{"formula": "TaPt2Zn", "sg": "P4/mmm, No. 123", "xc": "DFT (r2SCAN)", "shortest Pt–Zn bond length [Å]": 2.69, "shortest Ta–Pt bond length [Å]": 2.81}
{"formula": "NaPu(HF2)2F2", "sg": "P21/c, No. 14", "xc": "r2SCAN+U", "shortest H–F bond length [Å]": 1.12, "shortest Na–F bond length [Å]": 2.28, "shortest Pu–F bond length [Å]": 2.32}
{"formula": "VPd2Pt4", "sg": "C2/m, No. 12", "xc": "DFT (r2SCAN)", "shortest Pd–Pt bond length [Å]": 2.70, "shortest V–Pt bond length [Å]": 2.72}
{"formula": "CsRbSr2As2", "sg": "P4mm, No. 99", "xc": "r2SCAN+rVV10", "shortest Sr–As bond length [Å]": 3.11, "shortest Rb–As bond length [Å]": 3.47, "shortest Cs–As bond length [Å]": 3.52}
{"formula": "CePmS3", "sg": "Pnma, No. 62", "xc": "DFT (r2SCAN)", "shortest Pm–S bond length [Å]": 2.82, "shortest Ce–S bond length [Å]": 2.84}
{"formula": "Sr2Fe(CN)2", "sg": "Ibam", "xc": "DFT (r2SCAN)", "shortest C–N bond length [Å]": 1.31, "shortest Fe–C bond length [Å]": 1.90, "shortest Sr–N bond length [Å]": 2.57}
{"formula": "MoNi9Ga2", "sg": "P4/mmm, No. 123", "xc": "DFT (r2SCAN)", "shortest Ni–Ga bond length [Å]": 2.47, "Ni–Ni nearest-neighbor distance [Å]": 2.50, "shortest Mo–Ni bond length [Å]": 2.51}
{"formula": "Y4GaN3", "sg": "P63/mmc, No. 194", "xc": "DFT (r2SCAN)", "shortest Y–N bond length [Å]": 2.38, "shortest Y–Ga bond length [Å]": 3.13}
{"formula": "Zr2Rh3In2", "sg": "R-3m, No. 166", "xc": "DFT (r2SCAN)", "shortest Zr–Rh bond length [Å]": 2.68, "shortest Rh–In bond length [Å]": 2.76}
{"formula": "RbBiZnS3", "sg": "P21/m, No. 11", "xc": "r2SCAN+rVV10", "shortest Zn–S bond length [Å]": 2.32, "shortest Bi–S bond length [Å]": 2.61, "shortest Rb–S bond length [Å]": 3.33}
{"formula": "NbI3BrCl", "sg": "P-1, No. 2", "xc": "r2SCAN+rVV10", "shortest Nb–Cl bond length [Å]": 2.33, "shortest Nb–Br bond length [Å]": 2.47, "shortest Nb–I bond length [Å]": 2.65}
{"formula": "double perovskite Sr2AlNbO6", "xc": "DFT (r2SCAN)", "shortest Al–O bond length [Å]": 1.91, "shortest Nb–O bond length [Å]": 1.98, "shortest Sr–O bond length [Å]": 2.75}
{"formula": "K2NpSnO6", "sg": "Fm-3m, No. 225", "xc": "r2SCAN+U", "shortest Np–O bond length [Å]": 2.06, "shortest Sn–O bond length [Å]": 2.07, "shortest K–O bond length [Å]": 2.92}
{"formula": "Zn4Ga5Al2", "sg": "C2/m, No. 12", "xc": "DFT (r2SCAN)", "shortest Zn–Ga bond length [Å]": 2.53, "Zn–Zn nearest-neighbor distance [Å]": 2.57, "shortest Zn–Al bond length [Å]": 2.62}
{"formula": "TbCuB5O10", "sg": "Ibam", "xc": "DFT (r2SCAN)", "shortest B–O bond length [Å]": 1.34, "shortest Cu–O bond length [Å]": 1.97, "shortest Tb–O bond length [Å]": 2.27}
{"formula": "Rb2AgCaCl6", "sg": "P4/mmm, No. 123", "xc": "r2SCAN+rVV10", "shortest Ag–Cl bond length [Å]": 2.49, "shortest Ca–Cl bond length [Å]": 2.61, "shortest Rb–Cl bond length [Å]": 3.58}
{"formula": "Rb2Am3O6", "sg": "C2/m", "xc": "DFT (r2SCAN)", "shortest Am–O bond length [Å]": 2.28, "shortest Rb–O bond length [Å]": 3.00}
{"formula": "Ba2SrAu", "sg": "Pnna, No. 52", "xc": "DFT (r2SCAN)", "shortest Sr–Au bond length [Å]": 3.14, "shortest Ba–Au bond length [Å]": 3.22}
{"formula": "Sr3CoPtO6", "sg": "C2/c, No. 15", "xc": "r2SCAN+U", "shortest Pt–O bond length [Å]": 2.02, "shortest Co–O bond length [Å]": 2.15, "shortest Sr–O bond length [Å]": 2.47}
{"formula": "ScNiC2", "sg": "P4/nmm, No. 129", "xc": "DFT (r2SCAN)", "C–C nearest-neighbor distance [Å]": 1.37, "shortest Ni–C bond length [Å]": 2.06, "shortest Sc–C bond length [Å]": 2.20}
{"formula": "Ca2Ni3IrAs4", "sg": "P-4m2, No. 115", "xc": "DFT (r2SCAN)", "shortest Ni–As bond length [Å]": 2.32, "shortest Ir–As bond length [Å]": 2.48, "shortest Ca–As bond length [Å]": 3.11}
{"formula": "RuGe", "sg": "Pnma, No. 62", "xc": "DFT (r2SCAN)", "shortest Ru–Ge bond length [Å]": 2.50}
{"formula": "Ti3Nb3Sn2", "sg": "R32, No. 155", "xc": "DFT (r2SCAN)", "shortest Ti–Nb bond length [Å]": 2.63, "shortest Ti–Sn bond length [Å]": 2.92}
{"formula": "V14MoAu", "sg": "P4/mmm, No. 123", "xc": "DFT (r2SCAN)", "V–V nearest-neighbor distance [Å]": 2.53, "shortest V–Mo bond length [Å]": 2.60, "shortest V–Au bond length [Å]": 2.69}
{"formula": "CaZnAs", "sg": "C2/m, No. 12", "xc": "DFT (r2SCAN)", "Zn–Zn nearest-neighbor distance [Å]": 2.54, "shortest Zn–As bond length [Å]": 2.57, "shortest Ca–As bond length [Å]": 2.93}
{"formula": "La3O2N", "sg": "Pnma, No. 62", "xc": "DFT (r2SCAN)", "shortest La–N bond length [Å]": 2.53, "shortest La–O bond length [Å]": 2.57}
{"formula": "LiMnO4", "sg": "Cmcm, No. 63", "xc": "DFT (r2SCAN)", "shortest Mn–O bond length [Å]": 1.58, "shortest Li–O bond length [Å]": 2.08}
{"formula": "Ag2InS3", "sg": "Cc, No. 9", "xc": "DFT (r2SCAN)", "shortest In–S bond length [Å]": 2.46, "shortest Ag–S bond length [Å]": 2.47}
{"formula": "ScMgCuGa", "sg": "F-43m", "xc": "DFT (r2SCAN)", "shortest Mg–Cu bond length [Å]": 2.80, "shortest Mg–Ga bond length [Å]": 2.80, "shortest Sc–Cu bond length [Å]": 2.80}
{"formula": "CdICl", "sg": "P21/m", "xc": "r2SCAN+rVV10", "shortest Cd–Cl bond length [Å]": 2.65, "shortest Cd–I bond length [Å]": 2.92}
{"formula": "Sm3Zn11", "sg": "Immm, No. 71", "xc": "DFT (r2SCAN)", "Zn–Zn nearest-neighbor distance [Å]": 2.47, "shortest Sm–Zn bond length [Å]": 3.03}
{"formula": "Ag3MnI2Cl6", "sg": "C2/m", "xc": "r2SCAN+U+rVV10", "shortest Mn–Cl bond length [Å]": 2.30, "shortest Ag–Cl bond length [Å]": 2.53, "shortest Ag–I bond length [Å]": 2.79}